Calculated properties

Pd4AlSb (Pnma) by r2SCAN meta-GGA → energy above hull 17 meV/atom, cohesive energy 4.39 eV/atom, states at Fermi level 0.20 per eV per atom, unenhanced Sommerfeld coefficient 2.76 mJ/(mol K²), density 9.86 g/cm³, formation energy with spin-orbit coupling -0.626 eV/atom
Zn₂IrMg₈ (Imm2) by r2SCAN meta-GGA → energy above hull 54 meV/atom, cohesive energy 2.30 eV/atom, states at Fermi level 0.34 per eV per atom, unenhanced Sommerfeld coefficient 8.9 mJ/(mol K²), density 4.05 g/cm³, formation energy with spin-orbit coupling -0.137 eV/atom